Computed values

r²SCAN run on B2 FeCo finished: optical absorption per unit volume of a small spherical particle in water between 400 and 700 nm = 13 μm²/μm³, optical absorption per unit volume of a small spherical particle in water between 700 and 1350 nm = 6.4 μm²/μm³
rVV10 run on WTaS2Se2 (P-6m2) finished: lowest zone-center optical phonon frequency (negative if imaginary) = 19.84 cm⁻¹